Formula, Space group, Case, Method, Result
LaPS4, I41/acd, "Eu on La's site, site 8b at 0 0.25 0.12, in the growth that favours it most", r2SCAN+rVV10 with HSE06 band edges, formation energy with Fermi level at valence band top (charge +1) 0.12 eV; formation energy with Fermi level at valence band top (charge 0) -0.03 eV; formation energy with Fermi level at valence band top (charge -1) 1.75 eV
Ta2NbP, Cmcm, -, DFT-r2SCAN, permittivity at 633 nm (ε1) 1.5; permittivity at 633 nm (ε2) 24
Na2Mn2VSe4, "C2/m, no. 12", -, r2SCAN shifted to the HSE06 gap, refractive index at long wavelengths 2.42; electronic permittivity 5.84; refractive index at 589 nm 2.60; birefringence at long wavelengths 0.222; birefringence at 589 nm 0.315; onset of direct absorption at 1 per μm 2.68 eV
reidite (zirconium silicate), -, "Cr_Zr defect, 1 out of 8", DFT-PBEsol, substitution energy 7.65 eV
Rb2KPaF8, "I-4m2, no. 119", -, r2SCAN+SOC, valence spin splitting 0.00 meV; conduction spin splitting 0.00 meV
Fe4Ir2GaSi, "P-4m2, no. 115", -, DFT-r2SCAN, wavelength (dip in reflectance) 420 nm; reflectance (dip in reflectance) 41 %
Sr2CaAl, P4mm, -, DFT-r2SCAN, elastic constant (C11) 42.5 GPa; elastic constant (C12) 5.6 GPa; elastic constant (C13) 11.0 GPa; elastic constant (C33) 38.1 GPa; elastic constant (C44) 15.6 GPa; elastic constant (C66) 15.1 GPa
W7Ni6, R-3m, "(10-11) surface, 4.1 Å film", DFT-HSE06, work function 4.67 eV